Crystal; Space group; Case; Method; Remark; Result; experiment
chalcopyrite cadmium germanium diarsenide; -; Ge on the Cd site (Ge(Cd)); r²SCAN+rVV10 with HSE06 band edges; further charges may be stable; "(+/2+) thermodynamic transition level above the valence band edge 0.39 eV; (+/2+) thermodynamic transition level below the conduction band edge 0.14 eV"; -
ordered In₀.₅Ga₀.₅P; R3m, No. 160; R3m order with 12% unlike pairs; hybrid DFT (HSE06); -; theoretical bandgap energy 1.52 eV; In0.5Ga0.5P (alloy, F-43m): band gap = 1.85 eV (direct)